According to DFT (r2SCAN), AlFe2ScO6 (P4/mmm, No. 123) has an enthalpy of formation of -1.59 eV per atom.
According to HSE06+SOC, electrons in BaSrCaMgSi2O8 (P3m1) has a thermopower S with 1e+18 carriers/cm³ at 600 K of -475 μV/K, a thermopower S with 1e+19 carriers/cm³ at 600 K of -281 μV/K and a thermopower S with 1e+20 carriers/cm³ at 600 K of -119 μV/K.
At the DFT (r2SCAN) level, Ce4PuS10 (I4/m) shows a mean net atomic charge of Ce from Bader analysis of 1.99 e, a mean net atomic charge of Pu from Bader analysis of 2.01 e and a mean net atomic charge of S from Bader analysis of -1.00 e.
According to r2SCAN+rVV10, Bi2Au2Ba (P21/m, No. 11) has an electronic density of states at the Fermi level N(EF) of 0.32 per eV per atom.
At the DFT (r2SCAN) level, stannite Cu2CdSnS4 (I-42m) (+3.6% uniaxial strain along [100]) shows a lowest Γ-point phonon frequency excluding acoustic modes (imaginary reported as negative) of 57.93 cm-1.
According to r2SCAN+rVV10, IrInBr6 (C2, No. 5) has a convex hull distance ΔE_hull of 0.0 meV per atom, a crystal binding energy relative to isolated atoms of 3.10 eV per atom, a theoretical density of 5.70 g/cc and a ΔEf with SOC of -0.704 eV per atom.
According to r2SCAN+rVV10, C26H28CoF2N4O10 (P-1) has an occupation n_2p per N atom of 3.7, a barycentre of the filled part of the N 2p band referenced to the valence band edge Ev of -5.50 eV, an occupation n_1s per H atom of 0.6, a barycentre of the filled part of the H 1s band referenced to the valence band edge Ev of -7.18 eV, an occupation n_3d per Co atom of 7.2 and a barycentre of the filled part of the Co 3d band referenced to the valence band edge Ev of -1.67 eV.
At the DFT (r2SCAN) level, Ba6RhAgAu (P-31c) shows a Ba 5d partial density of states at the Fermi level per eV per Ba atom of 0.60, a Rh 4d partial density of states at the Fermi level per eV per Rh atom of 0.12, an Ag 4d partial density of states at the Fermi level per eV per Ag atom of 0.011 and an Au 5d partial density of states at the Fermi level per eV per Au atom of 0.016.
At the r2SCAN with HSE06 band edges level, a silicon atom occupying an antimony lattice site in SmSr2SbO6 (P21/c, No. 14) (remark: further charges may be stable; 4f levels left out) shows an E(0/1−) - E_VBM of 1.63 eV and an E_CBM - E(0/1−) of 4.00 eV.
According to DFT (r2SCAN), SmNaS2 (R-3m, No. 166) (absolute temperature 600 K) has a median group velocity of heat-carrying phonons along the direction of highest thermal conductivity of 1.8 km s⁻¹ and a median τph (heat carriers, highest-κ direction) of 3.2 ps.
At the DFT (r2SCAN) level, InNb5 (P4/mmm, No. 123) shows an electronic density of states at the Fermi level N(EF) of 0.74 per eV per atom.
At the hybrid DFT (HSE06) level, FeMg2AmH8 (P-3m1, No. 164) shows a calculated minimum vertical gap between the valence and conduction bands of 1.24 eV.
According to DFT (r2SCAN), Sr5Ag2In (I4/mcm) has an electric field gradient Vzz at Ag of -5.34 ×10²¹ V/m² and an EFG asymmetry (Ag) of 0.68.
According to r2SCAN+SOC, holes in CsAu3S2 (P-3m1) has a maximum S²σ/τ at 300 K of 7.8 ×10¹⁰ W/(m K² s), a maximum S²σ/τ at 600 K of 21 ×10¹⁰ W/(m K² s) and a maximum S²σ/τ at 900 K of 36 ×10¹⁰ W/(m K² s).
According to DFT-PBEsol, Mg2AgGaTe3Se (P1) has a cell volume per atom of 29.9 Å^3/atom.
At the HSE06+SOC level, valence-band holes in hexagonal zirconium monoxide shows a thermopower S with 1e+18 carriers/cm³ at 300 K of -9 μV/K, a thermopower S with 1e+19 carriers/cm³ at 300 K of 4 μV/K, a thermopower S with 1e+20 carriers/cm³ at 300 K of 63 μV/K and a thermopower S with 1e+21 carriers/cm³ at 300 K of 28 μV/K.